{"compound": "Hf₂NbAl intermetallic", "space_group": "Cmcm", "method": "r2SCAN+DMFT at 600 K with a fixed double counting", "magnetic-ion character at the poorer band edge in DMFT, set to 0 if gapless or if a wide band determines the gap [%]": 0.00, "electronic heat capacity coefficient by DMFT [mJ/(mol K²)]": 6.316}
{"compound": "ScNi5P2", "space_group": "Immm", "method": "PBEsol+DMFT at 600 K with a fixed double counting", "magnetic-ion character at the poorer band edge in DMFT, set to 0 if gapless or if a wide band determines the gap [%]": 0.00, "electronic heat capacity coefficient by DMFT [mJ/(mol K²)]": 20.8}
{"compound": "Nb₄V₃Mn₁₁ intermetallic", "space_group": "P3̄m1", "system": "double counting: fixed, bands: r2scan, kelvin: 600", "method": "r2SCAN+DMFT at 600 K with a fixed double counting", "magnetic-ion character at the poorer band edge in DMFT, set to 0 if gapless or if a wide band determines the gap [%]": 0.00, "electronic heat capacity coefficient by DMFT [mJ/(mol K²)]": 131}
{"compound": "YVNi intermetallic", "space_group": "P4/nmm", "system": "double counting: fixed, bands: pbesol, kelvin: 600", "method": "PBEsol+DMFT at 600 K with a fixed double counting", "magnetic-ion character at the poorer band edge in DMFT, set to 0 if gapless or if a wide band determines the gap [%]": 0.00, "electronic heat capacity coefficient by DMFT [mJ/(mol K²)]": 14.7}
{"compound": "HoPt5Si", "space_group": "P4/mmm", "method": "r2SCAN+DMFT at 600 K with a fixed double counting", "remark": "4f levels left out", "magnetic-ion character at the poorer band edge in DMFT, set to 0 if gapless or if a wide band determines the gap [%]": 0.00, "electronic heat capacity coefficient by DMFT [mJ/(mol K²)]": 3.038}
{"compound": "zirconium titanium carbide (ZrTiC)", "space_group": "C2/m", "method": "PBEsol+DMFT at 600 K with a fixed double counting", "magnetic-ion character at the poorer band edge in DMFT, set to 0 if gapless or if a wide band determines the gap [%]": 0.00, "electronic heat capacity coefficient by DMFT [mJ/(mol K²)]": 5.07}
{"compound": "HfNi4As2", "space_group": "P42/mnm", "method": "PBEsol+DMFT at 600 K with a fixed double counting", "magnetic-ion character at the poorer band edge in DMFT, set to 0 if gapless or if a wide band determines the gap [%]": 0.00, "electronic heat capacity coefficient by DMFT [mJ/(mol K²)]": 20.58}
{"compound": "La₂Co₂In intermetallic", "space_group": "Cmmm", "system": "double counting: fixed, bands: r2scan, kelvin: 600", "method": "r2SCAN+DMFT at 600 K with a fixed double counting", "magnetic-ion character at the poorer band edge in DMFT, set to 0 if gapless or if a wide band determines the gap [%]": 0.00, "electronic heat capacity coefficient by DMFT [mJ/(mol K²)]": 15}
{"compound": "titanium vanadium carbide (Ti₅VC₆)", "space_group": "C2/m", "method": "r2SCAN+DMFT at 600 K with a fixed double counting", "magnetic-ion character at the poorer band edge in DMFT, set to 0 if gapless or if a wide band determines the gap [%]": 0.00, "electronic heat capacity coefficient by DMFT [mJ/(mol K²)]": 6.8}
{"compound": "V₃Mn₅NiGa₃ intermetallic", "space_group": "I4̄m2", "system": "double counting: fixed, bands: r2scan, kelvin: 600", "method": "r2SCAN+DMFT at 600 K with a fixed double counting", "magnetic-ion character at the poorer band edge in DMFT, set to 0 if gapless or if a wide band determines the gap [%]": 0.00, "electronic heat capacity coefficient by DMFT [mJ/(mol K²)]": 66}
{"compound": "V₅FeNi₂ intermetallic", "space_group": "P4̄m2", "system": "double counting: fixed, bands: pbesol, kelvin: 600", "method": "PBEsol+DMFT at 600 K with a fixed double counting", "magnetic-ion character at the poorer band edge in DMFT, set to 0 if gapless or if a wide band determines the gap [%]": 0.00, "electronic heat capacity coefficient by DMFT [mJ/(mol K²)]": 48}
{"compound": "Ti₂GaC MAX phase", "method": "PBEsol+DMFT at 600 K with a fixed double counting", "magnetic-ion character at the poorer band edge in DMFT, set to 0 if gapless or if a wide band determines the gap [%]": 0.00, "electronic heat capacity coefficient by DMFT [mJ/(mol K²)]": 3.48}
{"compound": "Ti10GeSb6", "space_group": "P-31m", "method": "r2SCAN+DMFT at 600 K with a fixed double counting", "magnetic-ion character at the poorer band edge in DMFT, set to 0 if gapless or if a wide band determines the gap [%]": 0.00, "electronic heat capacity coefficient by DMFT [mJ/(mol K²)]": 30.8}
{"compound": "lanthanum cobalt telluride (La₁₂Co₆Te)", "space_group": "Im3̄", "method": "r2SCAN+DMFT at 600 K with a fixed double counting", "magnetic-ion character at the poorer band edge in DMFT, set to 0 if gapless or if a wide band determines the gap [%]": 0.00, "electronic heat capacity coefficient by DMFT [mJ/(mol K²)]": 68.6}
{"compound": "Sr₂NiRh₂ intermetallic", "space_group": "Cmce", "method": "PBEsol+DMFT at 600 K with a fixed double counting", "magnetic-ion character at the poorer band edge in DMFT, set to 0 if gapless or if a wide band determines the gap [%]": 0.00, "electronic heat capacity coefficient by DMFT [mJ/(mol K²)]": 27.10}
{"compound": "η-carbide Nb₃Cr₃C", "method": "PBEsol+DMFT at 600 K with a fixed double counting", "magnetic-ion character at the poorer band edge in DMFT, set to 0 if gapless or if a wide band determines the gap [%]": 0.00, "electronic heat capacity coefficient by DMFT [mJ/(mol K²)]": 4.62}